Computed values

We ran r2SCAN meta-GGA on Ca4LaZn5 in P4/mmm and found that its resistivity times mean free path along worst axis is 17.9 ×10⁻¹⁶ Ω m² and its spin polarisation of current is -4 %.

When tetragonal Mg₂NiPt in I4/mmm, tetragonal is calculated with r2SCAN meta-GGA, the resistivity times mean free path along worst axis is 15.4 ×10⁻¹⁶ Ω m².

When ZrPdGa in P63/mmc is calculated with r2SCAN meta-GGA, the resistivity times mean free path along worst axis is 22.5 ×10⁻¹⁶ Ω m².

When tetragonal Cu₂MgAsSe₄ in I4̄2m, tetragonal is calculated with r2SCAN meta-GGA, the resistivity times mean free path along worst axis is 61.4 ×10⁻¹⁶ Ω m².

We ran r2SCAN meta-GGA on orthorhombic HfZrCr₄ in F222, orthorhombic and found that its resistivity times mean free path along worst axis is 50.9 ×10⁻¹⁶ Ω m².

We ran r2SCAN meta-GGA on tetragonal CaYCu in I4mm, tetragonal and found that its resistivity times mean free path along worst axis is 18.2 ×10⁻¹⁶ Ω m² and its spin polarisation of current is 8 %.

When rhombohedral Rh₄Ir₂Pd in R3̄m, rhombohedral is calculated with r2SCAN meta-GGA, the resistivity times mean free path along worst axis is 7.09 ×10⁻¹⁶ Ω m².

We ran r2SCAN meta-GGA on hexagonal CaCuP in P6̄m2, hexagonal and found that its resistivity times mean free path along worst axis is 37.2 ×10⁻¹⁶ Ω m².